{"formula": "bismuth ruthenium sulfide (BiRuS)", "sg": "P2_1/c", "xc": "r2SCAN", "S_vib at 50 K [J/(mol K)]": 8.1, "S_vib at 100 K [J/(mol K)]": 27.6, "S_vib at 200 K [J/(mol K)]": 63.6, "S_vib at 298 K [J/(mol K)]": 89.4, "S_vib at 600 K [J/(mol K)]": 139.2, "S_vib at 1000 K [J/(mol K)]": 176.7}